{"formula": "Y4P3", "sg": "R-3m", "case": "(01-15) surface", "xc": "r2SCAN", "work function Φ [eV]": 3.12}
{"formula": "Nb2PS10", "sg": "P2_12_12, no. 18", "case": "substitutional Se on the S site (Se_S), multiplicity 4, Wyckoff letter c, fractional position 0.17, 0.11, 0.6", "xc": "r2SCAN+rVV10 with HSE06 band edges", "charge-state transition level (-/0) referenced to the VBM [eV]": 2.22, "charge-state transition level (-/0) under the CBM [eV]": 0.13}
{"formula": "Sc3Zn4Ge4", "sg": "C2/m, no. 12", "xc": "r2SCAN", "interband part of Im ε(ω) at a photon energy of 0.5 eV": 56, "interband part of Im ε(ω) at a photon energy of 0.75 eV": 43, "interband part of Im ε(ω) at a photon energy of 1 eV": 36, "interband part of Im ε(ω) at a photon energy of 1.25 eV": 33, "interband part of Im ε(ω) at a photon energy of 1.5 eV": 26, "interband part of Im ε(ω) at a photon energy of 2 eV": 21}
{"formula": "Pb3ZrTi2O9", "sg": "Cm, no. 8", "xc": "r2SCAN", "remark": "signs depend on the cell's orientation", "electronic contribution to the electro-optic coefficient r13 [pm/V]": -1.06, "electronic contribution to the electro-optic coefficient r62 [pm/V]": -1.36, "electronic contribution to the electro-optic coefficient r33 [pm/V]": 1.38, "electronic contribution to the electro-optic coefficient r53 [pm/V]": -0.22, "electronic contribution to the electro-optic coefficient r11 [pm/V]": -1.32, "electronic contribution to the electro-optic coefficient r42 [pm/V]": 0.91}
{"formula": "Y2Zr2N3", "sg": "C2/m, no. 12", "case": "(001) surface, thickness t = 16.6 Å", "xc": "GAM", "density of electronic states g(E) within roughly 0.2 eV on either side of the Fermi level [states/eV per atom]": 0.531}
{"formula": "Na2HgSnCl6", "sg": "R3", "xc": "PBEsol", "conduction-band effective mass [mₑ]": 0.71}
{"formula": "Rb3Mn2I2Br5", "sg": "I4/mmm, no. 139", "xc": "r2SCAN+U+rVV10", "energy above the convex hull [meV/atom]": 0.0, "crystallographic density Dx [g/cm³]": 4.17, "SOC-corrected formation energy [eV per atom]": -1.547}
{"formula": "GeSi2As3", "sg": "C2/m", "case": "at 600 K", "xc": "r2SCAN+rVV10", "frequency below which phonons contribute 50% of κL [cm⁻¹]": 57, "frequency below which phonons contribute 90% of κL [cm⁻¹]": 117}
{"formula": "Ta3N5(001) deposited on GeSb2Te4(0001)", "xc": "r2SCAN+rVV10 with HSE06 band edges", "valence band offset Ev(Ta3N5) − Ev(GeSb2Te4) [eV]": -0.42}
{"formula": "CuZnGaSe3", "sg": "Cm, no. 8", "xc": "r2SCAN + spin-orbit coupling", "remark": "The undoped crystal's own electrons and holes change the coefficient by 10 μV/K or more up to 10¹⁸ per cm³ at 600 K and up to 10¹⁹ at 900 K, and the second set's often at heavier doping and lower temperature too. Those values, of which some even have their sign reversed, hang on the gap, and on giving electrons and holes the same relaxation time. r2SCAN usually makes a gap too narrow. HSE06 gives these bands a gap of 1.17 eV", "intrinsic electrical conductivity in the most conductive direction divided by the relaxation time at 300 K [×10¹⁸ per Ω m s]": 0.00076, "intrinsic electrical conductivity in the most conductive direction divided by the relaxation time at 600 K [×10¹⁸ per Ω m s]": 0.12, "intrinsic electrical conductivity in the most conductive direction divided by the relaxation time at 900 K [×10¹⁸ per Ω m s]": 0.72, "undoped electrical conductivity over relaxation time along the second principal axis at 300 K [×10¹⁸ per Ω m s]": 0.00050, "undoped electrical conductivity over relaxation time along the second principal axis at 600 K [×10¹⁸ per Ω m s]": 0.078, "undoped electrical conductivity over relaxation time along the second principal axis at 900 K [×10¹⁸ per Ω m s]": 0.48}
{"formula": "Co3RuGa4", "sg": "Pmmm", "xc": "r2SCAN+DMFT at 600 K with a fixed double counting", "spectral weight on magnetic ions normalised to the total at the poorer edge of the DMFT energy gap, assigned 0 if there is no gap or a broad band sets it [%]": 0.00}
{"formula": "Li2DyIO6", "sg": "R-3, no. 148", "xc": "r2SCAN shifted to the HSE06 gap", "remark": "4f levels left out", "direct absorption edge (α = 1 μm⁻¹) [eV]": 5.19, "computed offset of the absorption onset above the band gap [eV]": 0.29, "direct absorption edge (α = 10 μm⁻¹) [eV]": 5.82, "linear absorption coefficient (direct transitions, 589 nm) [per μm]": 0.00, "maximum theoretical PV efficiency for a 0.5-micrometer-thick absorber (direct absorption only) [%]": 0.0}
{"formula": "Ca2Mg3Ag", "sg": "P6_3/mmc, no. 194", "case": "(10-10) surface, thickness t = 10.5 Å", "xc": "HSE06", "work function Φ [eV]": 3.06}
{"formula": "Ni7Cu2", "sg": "C2/m, no. 12", "xc": "EAM (force field)", "lowest zone-center optical phonon frequency (negative if imaginary) [cm⁻¹]": 160.7}
{"formula": "Mn4AlGeC2", "sg": "P-6m2, no. 187", "xc": "r2SCAN", "number of 3d electrons per manganese atom in filled states": 5.7, "occupied Mn 3d band center relative to the Fermi level [eV]": -2.99, "number of 3p electrons per aluminum atom in filled states": 2.4, "occupied Al 3p band center relative to the Fermi level [eV]": -3.90, "number of 4s electrons per germanium atom in filled states": 1.5, "occupied Ge 4s band center relative to the Fermi level [eV]": -9.55}
{"formula": "Mg3CdHf4Pd6", "sg": "Pm, no. 6", "xc": "PET-OMat-S (machine-learned potential)", "remark": "without LO-TO splitting", "highest-frequency Γ mode without LO–TO splitting [cm⁻¹]": 285}
{"formula": "CoSb2O3Br2", "case": "substitutional Pb on the Sb site (Pb_Sb) in a sheet, doped with 12.5% lead", "xc": "vdW-DF2", "remark": "not the ground state; doubtful", "work function Φ [eV]": 6.03}
{"formula": "HfTi2", "sg": "Cmcm, no. 63", "xc": "r2SCAN", "average Bader charge of Hf [e]": -0.44, "average Bader charge of Ti [e]": 0.22}
{"formula": "NaPr2IrO6", "sg": "P21/c", "case": "(010) surface, ending in O over O and Pr", "xc": "r2SCAN", "surface energy σ [J m-2]": 1.32}
{"formula": "In4GaPAs4", "sg": "Cm, no. 8", "case": "(010) surface, thickness t = 6.3 Å", "xc": "HLE16", "conduction band minimum below the vacuum level [eV]": 4.78}
{"formula": "amorphous (Al2O3)0.55(SiO2)0.233(CaO)0.217", "xc": "r2SCAN+rVV10", "remark": "a learned potential made the glass", "harmonic lattice specific heat CV at 100 K [J/(g K)]": 0.249, "harmonic lattice specific heat CV at 150 K [J/(g K)]": 0.414, "harmonic lattice specific heat CV at 200 K [J/(g K)]": 0.556, "harmonic lattice specific heat CV at 250 K [J/(g K)]": 0.673, "harmonic lattice specific heat CV at 300 K [J/(g K)]": 0.766, "harmonic lattice specific heat CV at 400 K [J/(g K)]": 0.896}
{"formula": "silicon dioxide (SiO2)", "sg": "P3_221, no. 154", "case": "Al hopping between interstitial positions, α-quartz, triply positive", "xc": "HSE06", "migration energy (Em) parallel to [0 0 1] [eV]": 0.17}
{"formula": "Y3Sc2Al3", "sg": "Immm, no. 71", "xc": "r2SCAN", "stiffness matrix element C44 [GPa]": 15.9, "stiffness matrix element C55 [GPa]": 63.7, "stiffness matrix element C66 [GPa]": 69.7}
{"formula": "ScTa4C4", "sg": "I4/m", "xc": "r2SCAN", "electric field gradient Vzz at Sc [×10²¹ V/m²]": 6.71, "Sc quadrupolar asymmetry parameter ηQ": 0.00, "Sc quadrupolar coupling magnitude [MHz]": 35.7, "highest ν_NQR(Sc) [MHz]": 7.64, "electric field gradient Vzz at Ta [×10²¹ V/m²]": 15.5, "Ta quadrupolar asymmetry parameter ηQ": 0.13}